DFT results

When Ta3WB4 (Amm2) is calculated with r2SCAN meta-GGA, the elastic constant (C44) is 254 GPa, the elastic constant (C55) is 212 GPa and the elastic constant (C66) is 277 GPa.

When NiCu2Zn (P4/mmm) is calculated with r2SCAN meta-GGA, the superconducting temperature at other mu star (0.10) is 0.00 K and the superconducting temperature at other mu star (0.16) is 0.00 K.

When Cs2O (Pnma) is calculated with DFT (PBEsol), the energy relative to the R-3m structure is 67.99 meV/atom.

We ran r2SCAN meta-GGA on TcBiO4F (C2/m, #12) and found that its nearest neighbours (Tc–O) is 1.71 Å and its nearest neighbours (Bi–F) is 2.22 Å.

We ran r2SCAN meta-GGA on MoZr2Si2 (P4/mbm, #127) and found that its absorption of a small sphere in water (400 to 700 nm) is 12 μm²/μm³ and its absorption of a small sphere in water (700 to 1350 nm) is 4.2 μm²/μm³.

When Ga2CsH3P2O10 (P2_1/c, #14) is calculated with r2SCAN meta-GGA, the quadrupole coupling size (Ga) is 21.2 MHz, the highest NQR line (Ga) is 11.4 MHz, the field gradient Vzz (P) is 2.17 ×10²¹ V/m² and the field gradient's asymmetry (P) is 0.38.

When ScSb24As7S48 (Cm, #8) is calculated with HSE06 hybrid DFT, the calculated band gap is 1.88 eV.

When CuIr2La2 (Immm, #71) is calculated with r2SCAN meta-GGA, the elastic constant (C44) is 10.3 GPa, the elastic constant (C55) is 15.9 GPa and the elastic constant (C66) is 24.2 GPa.

We ran rVV10 on C6N6O3 (P2_1/c, #14) (at 4 GPa) (remark: without LO-TO splitting) and found that its top optical phonon is 2267 cm⁻¹.

When ordered RhBiSe0.75S0.25 (R3, #146) (-0.8% uniaxial strain along [11-20]) is calculated with r2SCAN meta-GGA, the volume is 20.8 Å³ per atom.

When Sn2Pd3Sb (Cmcm, #63) is calculated with r2SCAN meta-GGA, the shear modulus is 31.3 GPa, the Young's modulus is 86.3 GPa, the Poisson ratio is 0.38, the density is 9.28 g/cm³, the hydrostatic bulk modulus is 118 GPa and the universal anisotropy index is 1.8.

When a neutral carbon vacancy defect (Va_C) in V2CGe (R3m, #160) (28-atom cell) is calculated with WC, the density of states within about 0.4 eV of the Fermi level is 0.645 states/eV per atom.

We ran r2SCAN+rVV10 with HSE06 band edges on F vacancy in BaAgTeF (P4/nmm) (in the growth that favours it most) and found that its formation energy with Fermi level in mid gap is 1.70 eV.

We ran r2SCAN meta-GGA on SnMn2CrN (P4/mmm, #123) and found that its net moment is 0.00 μB per atom.

We ran r2SCAN+rVV10 on the Ru(0001)/MgAl2O4(001) interface and found that its spacing is 2.36 Å.

We ran r2SCAN meta-GGA on ordered Na2Al0.5Ga0.5F5 (C2/m, #12) (+1.8% shear strain between [100] and [010]) and found that its mean distance to the nearest neighbour is 1.952 Å, its shortest distance from Ga to its first shell of neighbours is 1.886 Å and its longest distance from Ga to its first shell of neighbours is 1.903 Å.

We ran r2SCAN+U on OsNiPbO6 (P312, #149) and found that its net moment is 0.22 μB per atom.

We ran evGW0 from r2SCAN on TlScSe2 (R-3m) and found that its least direct gap by evGW0 is 2.74 eV.

When RhNiNa4O6 (C2, #5) is calculated with r2SCAN+U, the electron density of states mass is 4.6 m_e, the effective density of conduction states at 300 K is 2.5e+20 per cm³, the distance to the next conduction band of its spin is 0.19 eV, the distance to the conduction bottom of the other spin is 2.11 eV, the hole mass is 5.8 m_e and the hole density of states mass is 6.9 m_e.

We ran DFT (PBEsol) on ordered Mg0.75Zn0.25O (Pmm2, #25) (+1.5% biaxial strain in the (001) plane) and found that its lowest optical phonon at the zone centre (negative if imaginary) is 100.4 cm⁻¹, its mean lattice thermal conductivity at 300 K is 21.36 W/(m K) and its mean lattice thermal conductivity at 300 K with a single isotope of each element is 22.03 W/(m K).

When Co4NbTi5 (P4/mmm, #123) is calculated with r2SCAN meta-GGA, the net moment is 0.35 μB per atom.

When AlZn2MgLa4 (R-3m, #166) is calculated with r2SCAN meta-GGA, the calculated band gap is 0.00 eV.

When CsRbO2Cl (Cm, #8) is calculated with r2SCAN+rVV10, the energy above hull is 28 meV/atom, the cohesive energy is 3.23 eV/atom and the density is 3.34 g/cm³.

We ran r2SCAN + spin-orbit coupling on RhNi2Zr (P4/mmm, #123) and found that its spin magnetisation is 0.14 T.